## Fe2InSi (space group P4/mmm)
PBEsol+DMFT results
largest lasting moment of a d shell in the paramagnet: 0.549 μB
largest instantaneous moment of a d shell: 1.745 μB
mass enhancement of the quasiparticles: 1.703

## Ni4Rh5Zn (space group P4/mmm)
PBEsol+DMFT results
largest lasting moment of a d shell in the paramagnet: 0.285 μB
largest instantaneous moment of a d shell: 1.266 μB
mass enhancement of the quasiparticles: 1.519

## VTe2H (space group R3m)
PBEsol+DMFT results
largest lasting moment of a d shell in the paramagnet: 0.000 μB
largest instantaneous moment of a d shell: 1.812 μB

## rhombohedral BFO, +3.6% [1-100]/[11-20] shear strain
PBEsol+DMFT results
largest lasting moment of a d shell in the paramagnet: 4.686 μB
largest instantaneous moment of a d shell: 4.714 μB

## MnIrBi3 (space group Cmmm)
PBEsol+DMFT results
largest lasting moment of a d shell in the paramagnet: 3.973 μB
largest instantaneous moment of a d shell: 4.053 μB

## CoAg2AuIn2 (space group P-4m2)
PBEsol+DMFT results
largest lasting moment of a d shell in the paramagnet: 0.694 μB
largest instantaneous moment of a d shell: 1.561 μB
mass enhancement of the quasiparticles: 1.732

## Hf4MoWSi4 (space group P4/m)
PBEsol+DMFT results
largest lasting moment of a d shell in the paramagnet: 0.061 μB
largest instantaneous moment of a d shell: 1.726 μB
mass enhancement of the quasiparticles: 1.029

## Zr5NbFe3Zn3 (space group Cmm2)
PBEsol+DMFT results
largest lasting moment of a d shell in the paramagnet: 0.938 μB
largest instantaneous moment of a d shell: 1.917 μB
mass enhancement of the quasiparticles: 1.875

## cubic niobium stannide
PBEsol+DMFT results
largest lasting moment of a d shell in the paramagnet: 0.165 μB
largest instantaneous moment of a d shell: 1.747 μB
mass enhancement of the quasiparticles: 1.134